Calculated properties

| Formula | Symmetry | Method | Remark | Result | experimental value |
|---|---|---|---|---|---|
| BaAgAs | P63/mmc | r²SCAN+rVV10 | - | crystal density 6.49 g/cm^3; E_compound − E_competing phases -78 meV per atom; cohesive energy 3.77 eV per atom | - |
| Co6AlGe | P4/mmm | DFT (r2SCAN) | - | crystal density 8.34 g/cm^3; cohesive energy 4.59 eV per atom; electronic density of states at the Fermi level N(EF) 0.38 per eV per atom | - |
| glassy (ZrO₂)₀.₈₃₇(Ta₂O₅)₀.₁₆₃ | - | r²SCAN+rVV10 | a learned potential made the glass | volumetric mass density 6.28 g/cm^3 | - |
| F₆FeK₃ | Fm3̄m, no. 225 | r²SCAN+U | - | crystal density 2.81 g/cm^3 | - |
| amorphous Si79Li21 oxide | - | r²SCAN+rVV10 | a learned potential made the glass | volumetric mass density 2.29 g/cm^3 | - |
| AuO₃Ta | C2/m, no. 12 | DFT (r2SCAN) | - | crystal density 9.51 g/cm^3; E_compound − E_competing phases 83 meV per atom; cohesive energy 6.08 eV per atom | - |
| ordered MgSn₀.₅Ge₀.₅As₂ | I4̄, no. 82 | DFT (r2SCAN) | - | crystal density 4.29 g/cm^3; E_compound − E_competing phases 7 meV per atom; cohesive energy 3.13 eV per atom | - |
| V2Ga | I4/mmm | DFT (r2SCAN) | - | crystal density 6.81 g/cm^3 | - |
| AlNi₁₂P₃ | P4/mmm, no. 123 | DFT (r2SCAN) | - | crystal density 8.172 g/cm^3; mean distance to the closest neighbouring atom 2.405 Å; lattice parameter a 3.473 Å; c lattice constant 13.89 Å; mean distance between the phosphorus site and the 12 closest atoms 2.442 Å | - |
| glassy Ge₁₇Si₃₃S₅₀ (at.%) | - | r²SCAN+rVV10 | a learned potential made the glass | volumetric mass density 2.42 g/cm^3 | - |
| Ag2Al2SeS3 | C2 | DFT (r2SCAN) | - | crystal density 4.20 g/cm^3; E_compound − E_competing phases 3 meV per atom; cohesive energy 3.90 eV per atom | - |
| Ag₆F₁₂Ir | R3̄, no. 148 | DFT (r2SCAN) | - | crystal density 6.26 g/cm^3 | - |
| NbPdZn2 | P4/mmm | DFT (r2SCAN) | - | crystal density 9.18 g/cm^3; E_compound − E_competing phases 84 meV per atom; cohesive energy 3.68 eV per atom; electronic density of states at the Fermi level N(EF) 0.39 per eV per atom | - |
| AgCa₂Y | P4mm, no. 99 | DFT (r2SCAN) | - | crystal density 3.54 g/cm^3 | - |
| GeO₆RuTi | P2₁, no. 4 | DFT (r2SCAN) | - | crystal density 5.80 g/cm^3; E_compound − E_competing phases 10 meV per atom; cohesive energy 5.65 eV per atom | - |
| BaIrTe₃ | P2₁/c, no. 14 | DFT (r2SCAN) | - | crystal density 6.95 g/cm^3; E_compound − E_competing phases 155 meV per atom; cohesive energy 4.10 eV per atom | - |
| Ag6Sn | R-3m | DFT (r2SCAN) | elastically unstable | crystal density 9.97 g/cm^3 | - |
| CuIrSi₂ | P3̄m1, no. 164 | DFT (r2SCAN) | - | crystal density 9.11 g/cm^3; E_compound − E_competing phases 83 meV per atom; cohesive energy 5.47 eV per atom; electronic density of states at the Fermi level N(EF) 0.29 per eV per atom | - |
| ordered V₃In₀.₅Ga₀.₅ | Pm3̄, no. 200 | DFT (r2SCAN) | - | crystal density 6.79 g/cm^3; E_compound − E_competing phases 65 meV per atom; cohesive energy 4.26 eV per atom; electronic density of states at the Fermi level N(EF) 0.66 per eV per atom | - |
| antiperovskite Fe₃NRh | - | DFT (r2SCAN) | elastically unstable | crystal density 8.36 g/cm^3 | - |
| glassy (TiO₂)₀.₆₂₄(SiO₂)₀.₃₁₇(Nb₂O₅)₀.₀₅₈ | - | r²SCAN+rVV10 | a learned potential made the glass | mass per unit volume 3.397 g/cm^3; tensile modulus 85.892 GPa; average coordination number of the cations 4.910; bond length averaged over all bonds 1.838 Å; formation energy E_f -3.110 eV per atom | - |
| GdLuO₃ | Pnma, no. 62 | DFT (r2SCAN) | - | crystal density 9.19 g/cm^3; E_compound − E_competing phases 46 meV per atom; cohesive energy 7.12 eV per atom | - |
| InGaAl2Bi3As | Pmm2 | DFT (r2SCAN) | - | crystal density 6.29 g/cm^3; E_compound − E_competing phases 69 meV per atom; cohesive energy 2.88 eV per atom; electronic density of states at the Fermi level N(EF) 0.01 per eV per atom | - |
| CeGe₂Ru₂ | I4/mmm, no. 139 | DFT (r2SCAN) | - | crystal density 8.87 g/cm^3; E_compound − E_competing phases -66 meV per atom; cohesive energy 5.58 eV per atom; electronic density of states at the Fermi level N(EF) 0.58 per eV per atom | - |
| AsBiP₄Sc₆ | C2/m, no. 12 | DFT (r2SCAN) | - | crystal density 4.586 g/cm^3; mean distance to the closest neighbouring atom 2.648 Å; lattice parameter a 6.708 Å; b 11.62 Å; c lattice constant 6.695 Å; β (conventional cell) 110.0 deg | - |
| glassy Ga₅Ge₁₅Si₁₂Te₆₈ (at.%) | - | a learned potential | - | density (d) 4.924 g/cm^3; number density (ρN) 28.368 atoms/nm³; ⟨CN⟩ 2.723 | - |
| glassy (SnO₂)₀.₇₉₅(Ga₂O₃)₀.₂₀₅ | - | r²SCAN+rVV10 | a learned potential made the glass | mass per unit volume 6.138 g/cm^3; tensile modulus 123.754 GPa; average coordination number of the cations 5.455; bond length averaged over all bonds 2.019 Å; formation energy E_f -1.809 eV per atom | - |
| B₂GaO₆Sc | R3̄, no. 148 | DFT (r2SCAN) | - | crystal density 4.16 g/cm^3; E_compound − E_competing phases 0 meV per atom; cohesive energy 6.44 eV per atom | - |
| CaGaSb₂ | P2₁/c, no. 14 | DFT (r2SCAN) | - | crystal density 5.15 g/cm^3; E_compound − E_competing phases 199 meV per atom; cohesive energy 2.97 eV per atom; electronic density of states at the Fermi level N(EF) 0.29 per eV per atom | - |
| IrSi2 | Cmce | DFT (r2SCAN) | - | crystal density 9.356 g/cm^3; mean distance to the closest neighbouring atom 2.413 Å; lattice parameter a 11.14 Å; b 5.630 Å; c lattice constant 5.624 Å; mean distance between the iridium site and the 9 closest atoms 2.519 Å | - |
| FePb₂Sb | P1̄, no. 2 | r²SCAN+rVV10 | - | crystal density 8.83 g/cm^3; E_compound − E_competing phases 59 meV per atom; cohesive energy 3.45 eV per atom; electronic density of states at the Fermi level N(EF) 0.37 per eV per atom | - |
| A15 triniobium germanide | - | DFT (r2SCAN) | - | crystal density 8.56 g/cm^3 | density = 8.47 g/cm³ (β-W type, X-ray density) |